Computed values

Zn<sub>6</sub>Co<sub>6</sub>Sc in Immm
functional: DFT (r2SCAN)
DOS at the Fermi level: 0.33 per eV per atom

Ga2Te3 in Cc
functional: strained cells' stresses (r2SCAN+rVV10)
input longitudinal modulus for the AMSET calculation: 57 GPa